Computed values

DFT-r2SCAN gives the Sr-Y-Mg compound Sr4YMg5 (P4/mmm, No. 123) an energy above the hull (EAH) of 41 meV/atom, an energy of cohesion of 2.03 eV per atom, a density of states at the Fermi energy of 0.84 per eV per atom, a bare linear specific-heat coefficient γ_b of 19.9 mJ/(mol K²) and a theoretical density of 2.68 g/cc.

DFT-r2SCAN gives the Li-La-Pd compound Li6LaPd2 (P4/mmm, No. 123) an energy above the hull (EAH) of 6 meV/atom, an energy of cohesion of 2.71 eV per atom, a density of states at the Fermi energy of 0.40 per eV per atom, a bare linear specific-heat coefficient γ_b of 8.46 mJ/(mol K²) and a theoretical density of 3.69 g/cc.